## Li5TaO5 (lithium tantalum oxide) (C2/c)
r2SCAN meta-GGA results
frequency of the highest phonon mode: 845 cm⁻¹
highest LO phonon frequency at Γ: 845 cm⁻¹
mean phonon frequency: 396 cm⁻¹
equivalent Debye temperature for the first phonon frequency moment: 759 K
widest phononic band gap: 12 cm⁻¹
zero-point vibrational energy (ZPVE): 73.6 meV per atom

## AuCuO (P21/m), -0.5% biaxial strain in the (100) plane
r2SCAN meta-GGA results
atomic volume: 15.1 Å³ per atom

## Ti5WSb2 (P-4m2)
DFT (PBEsol) results
lowest optical-branch frequency at the BZ center (negative for an imaginary mode): 80.52 cm⁻¹

## Al0.125Ga0.875As0.9375P0.0625/GaAs heterojunction (substrate: GaAs(001))
HSE06 + SOC results
conduction band discontinuity ΔEc (positive if higher in the second layer): -0.091 eV
valence band discontinuity ΔEv (positive if higher in the first layer): -0.096 eV
computed bandgap of the first layer: 1.491 eV
computed bandgap of the second layer: 1.304 eV

## Hf-Pd-Ag compound HfPd2Ag2 (Cmmm), (151) surface
DFT (PBEsol) results
surface energy σ: 1.46 J m-2

## Zr-Ti-In compound Zr2Ti3In3 (Immm)
r2SCAN meta-GGA results
maximum spin-wave velocity: 36 km/s
minimum spin-wave velocity: 21 km/s

## RhTe2 (rhodium telluride) (Pa-3)
r2SCAN meta-GGA results
DOS at the Fermi level (SOC included): 0.67 per eV per atom

## Ti2NiAs2 (titanium nickel arsenide) (P63/mmc)
r2SCAN meta-GGA results
plasma frequency ωp: 1.87 eV
rms electron group velocity at EF: 2.95 ×10⁵ m/s
ρ0 × λ: 45.6 ×10⁻¹⁶ Ω m²
minimum unscreened plasma frequency: 1.83 eV
ħω_p (max): 1.95 eV
figure of merit ρλ along the optimal transport axis: 44.7 ×10⁻¹⁶ Ω m²

## As2 C1 O5 (P1)
r2SCAN and r2SCAN+rVV10 results
static dielectric constant κ: 7.2

## SiSn (Fmmm)
DFT (PBEsol) results
atomic volume: 28.2 Å³ per atom

## BaCd2Ti2O7 (barium cadmium titanium oxide) (Imm2)
r2SCAN meta-GGA results
electron effective mass m*: 0.77 m₀

## Mg2Nb2VO8 (C2/c)
r2SCAN+U results
ΔE to next VB (same spin): 0.03 eV

## Pm-3m LaCd(110)/Cmce P(010)
r2SCAN+rVV10 results
remark: this method failed a lab check: work of separation
ideal work of separation: 1.30 J m-2

## AlGe2Si2As (P3m1)
r2SCAN meta-GGA results
atomic volume: 21.9 Å³ per atom

## Sr10Bi3Sb3 (strontium bismuth antimonide) (P-62m)
r2SCAN+rVV10 results
incompressibility: 33 GPa

## LuBi15Zr16O56 (lutetium bismuth zirconium oxide) (R-3m)
HSE06 hybrid DFT results
computed SOC-corrected band gap: 3.34 eV

## F5 Ni1 Sb1 (P-1)
r2SCAN+U results
RMS atomic displacement (Ni, a axis, 298 K): 0.104 Å
rms displacement of Ni along the b axis at 298 K: 0.094 Å
root mean square atomic displacement (Ni, ∥ c, 298 K): 0.098 Å
RMS atomic displacement (Sb, a axis, 298 K): 0.112 Å
rms displacement of Sb along the b axis at 298 K: 0.135 Å
root mean square atomic displacement (Sb, ∥ c, 298 K): 0.110 Å

## YCo3B2 (yttrium cobalt boride) (P6/mmm), at the lattice parameters of ScCo3B2
PBEsol+SOC results
remark: doubtful
net spin moment: 0.00 μB per atom

## La-Mg-Ni compound La3Mg2Ni4 (C2/m)
r2SCAN meta-GGA results
product of resistivity and electron mean free path along the least favourable axis: 43.0 ×10⁻¹⁶ Ω m²

## Zr-Fe-Au compound Zr4FeAu (P4/mcc)
r2SCAN meta-GGA results
incompressibility: 110 GPa

## Sr2PbSnO6 (P21/c)
r2SCAN meta-GGA results
computed min. direct gap: 1.665 eV

## AgCd2AlS4 (silver cadmium aluminum sulfide) (Cmmm)
r2SCAN+rVV10 results
atomic volume: 18.7 Å³ per atom

## Nb-Ni compound NbNi2 (Immm)
DFT (PBEsol) results
incompressibility: 220 GPa

## Mo1 S2 Te2 Zr1 (P-3m1), temperature: 300, bands: hse06, doping: 20
r2SCAN's bands fitted to HSE06's (with spin-orbit coupling) results
signed HSE06+SOC energy gap of the underlying bands (negative = overlap): -0.03 eV

## CaNbIr2Al (I-4m2), Sn substituting for Al, 1 in 5
DFT (PBEsol) results
density of states within about 0.4 eV of the Fermi energy: 0.737 states/eV per atom

## As2 K1 O5 Rb3 (Cm)
r2SCAN meta-GGA results
electron DOS mass mde: 5.6 m₀
effective density of states in the conduction band at 300 K: 3.4e+20 cm⁻³
energy separation to the next conduction band: 0.33 eV
hole effective mass: 8.3 m₀
hole DOS mass mdh: 8.8 m₀
effective valence band density of states (300 K): 6.6e+20 cm⁻³

## V-Mo compound V7Mo2 (C2/m), (100) surface, film thickness 17.9 Å
HSE06 hybrid DFT results
density of states within about 0.2 eV of the Fermi energy: 0.873 states/eV per atom

## Nb2C (P-3m1)
HSEsol results
computed band gap: 0.00 eV
experiment: NbC0.5 (alloy, orthorhombic): band gap 0 eV (a metal, no gap)

## Sc3Rh5B2 (P4/mbm), (110) surface, ending in half a plane of Sc over ScRh2
r2SCAN meta-GGA results
Δz of surface Sc (positive away from the slab center): -0.06 Å

## Cl8 H2 K1 Ru1 (P-1)
r2SCAN+rVV10 results
absolute value of the nuclear quadrupole coupling constant of ruthenium: 36.1 MHz
max. NQR freq. (Ru): 10.1 MHz
principal EFG component Vzz at the H site: 2.05 ×10²¹ V/m²
η of the EFG at H: 0.02
absolute value of the nuclear quadrupole coupling constant of hydrogen: 0.142 MHz
max. NQR freq. (H): 0.107 MHz

## Pmmn Cu3Sn(100)/P-6m2 MoP(0001)
r2SCAN+rVV10 results
ideal work of separation: 3.77 J m-2
shortest nearest-neighbour distance across the interface: 2.54 Å
contact potential Vc: 0.49 eV

## Cs3Sr2UTe6 (cesium strontium uranium telluride) (C2/m)
r2SCAN+rVV10 results
mean phonon frequency ⟨ω⟩ for Cs atoms: 56 cm⁻¹
mean phonon frequency ⟨ω⟩ for Sr atoms: 106 cm⁻¹
mean phonon frequency ⟨ω⟩ for U atoms: 99 cm⁻¹
mean phonon frequency ⟨ω⟩ for Te atoms: 87 cm⁻¹